Calculated properties

According to DFT-LDA, intermetallic SrInSn4 (space group No. 12) has a unit cell volume (12 atoms) of 331.7 Å³. According to HSE06 hybrid DFT, AlB2-type hafnium diboride has a volume of the conventional unit cell of 29.60 Å³ and a number of atoms in the cell of 3. At the GGA-PBE level, In3As2Sb (space group No. 8) shows a cell volume V (Z = 4) of 765.1 Å³ and a volume per atom of 31.88 Å³. At the MACE-MPA-0 (machine-learned potential) level, intermetallic Sc2RuCo3 (space group No. 166) shows a unit cell volume (hexagonal axes) of 259.3 Å³ and a number of formula units Z of 3. According to PET-OMAD-S (machine-learned potential), Ti4C3N (space group No. 221) has a unit cell volume (8 atoms) of 77.72 Å³ and a volume per atom of 9.715 Å³. According to r2SCAN meta-GGA, intermetallic YRhPdZn (space group No. 216) has a cell volume V of 271.4 Å³ and a number of atoms in the cell of 16. According to MACE-MPA-0 (machine-learned potential), PZT 50/50 (space group No. 25) has a volume of the unit cell (10 atoms) of 147.3 Å³. According to r2SCAN meta-GGA, BeSc3C2F3 (space group No. 186) has a cell volume of 209.0 Å³, a number of formula units Z of 2 and a volume per atom of 11.61 Å³. At the r2SCAN meta-GGA level, intermetallic FeRh4Al3 (space group No. 123) shows a unit-cell volume (Z = 1) of 106.0 Å³. According to GGA-PBEsol, Bi4MoWO12 (bismuth molybdenum tungsten oxide) (space group No. 8) has a cell volume V (36 atoms) of 492.5 Å³. At the GGA-PBEsol level, ZrSn3O8 (space group P2) shows a unit-cell volume of 144.9 Å³ and a number of atoms in the cell of 12. According to PET-OMat-S (machine-learned potential), ordered Ga0.8Al0.2P (space group No. 44) has a unit cell volume of 417.4 Å³, a number of atoms in the cell of 20 and a volume per atom of 20.87 Å³. At the MS1 level, B2 PdAl (space group No. 221) shows a unit-cell volume of 28.23 Å³ and a number of formula units Z of 1. According to r2SCAN meta-GGA, CsRb3Tl2In2Te4 (space group Pm) has a unit cell volume (12 atoms) of 517.6 Å³ and a volume per atom of 43.13 Å³. At the PBE+D3(BJ) level, cubic perovskite cesium calcium bromide shows a unit cell volume (Z = 1) of 183.3 Å³ and a volume per atom of 36.67 Å³. According to r2SCAN meta-GGA, ZrRhCuSi2 (zirconium rhodium copper silicide) (space group No. 22) has a unit-cell volume (Z = 4) of 294.7 Å³ and a volume per atom of 14.73 Å³. According to r²SCAN+rVV10, wurtzite MgSe (space group P63mc) has a volume of the conventional unit cell (Z = 2) of 103.9 Å³. At the GGA-PBE level, intermetallic TiAl12 (space group No. 204) shows a cell volume (Z = 2) of 447.3 Å³. At the PET-OMAD-S (machine-learned potential) level, In2Au3Sb5 (indium gold antimonide) (space group No. 160) shows a conventional cell volume (hexagonal axes, Z = 3) of 919.8 Å³. At the r2SCAN meta-GGA level, W2RuCo5 (space group Amm2) shows a unit-cell volume (16 atoms) of 188.4 Å³. At the r²SCAN+rVV10 level, Ba8Ge8H3 (space group Cmm2) shows a unit cell volume (Z = 2) of 1055 Å³. At the GGA-PBEsol level, SrCaVO4 (strontium calcium vanadium oxide) (space group No. 107) shows a cell volume V (Z = 2) of 171.6 Å³ and a volume per atom of 12.26 Å³. At the SevenNet-0 (machine-learned potential) level, SrHOI (space group P63mc) shows a volume of the unit cell (8 atoms) of 187.7 Å³ and a volume per atom of 23.46 Å³. At the r2SCAN meta-GGA level, silver subfluoride (Ag2F) shows a unit cell volume of 44.46 Å³, a number of formula units Z of 1 and a volume per atom of 14.82 Å³. At the optB88-vdW level, ZrTe2 (space group P-3m1) shows a volume of the unit cell of 95.57 Å³ and a number of formula units Z of 1. According to GGA-PBEsol, CsRbBr2 (cesium rubidium bromide) (space group No. 123) has a unit-cell volume of 145.3 Å³ and a number of formula units Z of 1. At the DFT-LDA level, 2H-SiC (space group P63mc) shows a unit cell volume (Z = 2) of 40.96 Å³. According to r2SCAN meta-GGA, Mg2Ti4O9 (space group P-3) has a volume of the unit cell of 309.3 Å³ and a number of formula units Z of 2. According to MACE-MPA-0 (machine-learned potential), yttrium sulfide (space group No. 206) has a volume of the conventional unit cell of 2078 Å³ and a number of formula units Z of 16. At the HSE06 hybrid DFT level, NaSc(SeO3)2 (space group No. 62) shows a unit-cell volume of 583.6 Å³ and a number of atoms in the cell of 40. At the HSE06 hybrid DFT level, BaBi2O4 (space group C2/m) shows a volume of the unit cell of 633.6 Å³ and a number of formula units Z of 4. According to r2SCAN meta-GGA, calcium hexaboride (space group No. 221) has a conventional cell volume of 70.84 Å³ and a number of atoms in the cell of 7.